{"formula": "MgGa2O4", "sg": "P4122", "case": "interstitial Ga, in the growth that favours it most", "xc": "r2SCAN with HSE06 band edges", "formation energy at the VBM for charge state +3 [eV]": -5.45, "formation energy at the VBM for charge state +1 [eV]": 2.43, "formation energy at the VBM for charge state 0 [eV]": 7.14}
{"formula": "Ag2MgSiTe4", "sg": "I-42m", "case": "Sr on Ag's site, in the growth that favours it most", "xc": "r2SCAN+rVV10 with HSE06 band edges", "remark": "further charges may be stable", "formation energy at the VBM for charge state +1 [eV]": 1.13, "formation energy at the VBM for charge state -1 [eV]": 3.77}
{"formula": "titanium(IV) oxide-B", "case": "interstitial oxygen, at the allowed chemical potentials that minimize its formation energy", "xc": "r2SCAN with HSE06 band edges", "formation energy at the VBM for charge state +3 [eV]": -1.37, "formation energy at the VBM for charge state +2 [eV]": -0.61, "formation energy at the VBM for charge state +1 [eV]": 0.78, "formation energy at the VBM for charge state 0 [eV]": 2.40, "formation energy at the VBM for charge state -1 [eV]": 5.81, "formation energy at the VBM for charge state -2 [eV]": 7.99}
{"formula": "monoclinic PdSO4 (palladous sulfate)", "sg": "#15", "case": "chlorine-for-oxygen substitution, Wyckoff position 8f (0.01, 0.22, 0.09), at the chemical potential limit most favorable to the defect", "xc": "r2SCAN with HSE06 band edges", "formation energy at the VBM for charge state +1 [eV]": 0.70, "formation energy at the VBM for charge state 0 [eV]": 2.29, "formation energy at the VBM for charge state -1 [eV]": 4.39}
{"formula": "triclinic As2Se3 (diarsenic triselenide)", "sg": "#2", "case": "interstitial arsenic, at the allowed chemical potentials that minimize its formation energy", "xc": "r2SCAN+rVV10 with HSE06 band edges", "formation energy at the VBM for charge state +3 [eV]": 1.27, "formation energy at the VBM for charge state +2 [eV]": 1.19, "formation energy at the VBM for charge state +1 [eV]": 0.71, "formation energy at the VBM for charge state 0 [eV]": 1.56, "formation energy at the VBM for charge state -1 [eV]": 2.51}
{"formula": "Ba2BiSbO6", "sg": "R-3", "case": "Si on Sb's site, in the growth that favours it most", "xc": "r2SCAN with HSE06 band edges", "formation energy at the VBM for charge state -1 [eV]": 3.85}
{"formula": "cubic MgTiIrAl", "sg": "#216", "case": "hydrogen in an interstitial position, at the allowed chemical potentials that minimize its formation energy", "xc": "r2SCAN with HSE06 band edges", "formation energy at the VBM for charge state +1 [eV]": 0.84, "formation energy at the VBM for charge state 0 [eV]": 2.33}
{"formula": "orthorhombic K2AuP", "sg": "#63", "case": "oxygen-for-phosphorus substitution, at the allowed chemical potentials that minimize its formation energy", "xc": "r2SCAN+rVV10 with HSE06 band edges", "formation energy at the VBM for charge state +1 [eV]": 1.63}
{"formula": "tetragonal BaCu2O2", "sg": "#141", "case": "iron-for-copper substitution, at the allowed chemical potentials that minimize its formation energy", "xc": "r2SCAN with HSE06 band edges", "formation energy at the VBM for charge state 0 [eV]": 2.41, "formation energy at the VBM for charge state -1 [eV]": 5.53}
{"formula": "Zn2SnO4", "sg": "P4122", "case": "O vacancy, site 8d at 0.01 0.26 0.76, in the growth that favours it most", "xc": "r2SCAN with HSE06 band edges", "remark": "further charges may be stable", "formation energy at the VBM for charge state +2 [eV]": -3.17, "formation energy at the VBM for charge state +1 [eV]": -0.91, "formation energy at the VBM for charge state 0 [eV]": 1.41}
{"formula": "rhombohedral GaF3 (gallium(III) fluoride)", "sg": "#167", "case": "interstitial fluorine, at the allowed chemical potentials that minimize its formation energy", "xc": "r2SCAN with HSE06 band edges", "formation energy at the VBM for charge state +1 [eV]": 0.86, "formation energy at the VBM for charge state 0 [eV]": 2.66, "formation energy at the VBM for charge state -1 [eV]": 6.50}
{"formula": "InGa3N4", "sg": "Cm", "case": "In vacancy, in equilibrium with the phases into which the crystal would decompose", "xc": "r2SCAN with HSE06 band edges", "remark": "further charges may be stable", "formation energy at the VBM for charge state +3 [eV]": 3.14, "formation energy at the VBM for charge state +2 [eV]": 4.04, "formation energy at the VBM for charge state +1 [eV]": 4.86, "formation energy at the VBM for charge state 0 [eV]": 5.80, "formation energy at the VBM for charge state -1 [eV]": 7.15, "formation energy at the VBM for charge state -2 [eV]": 8.95}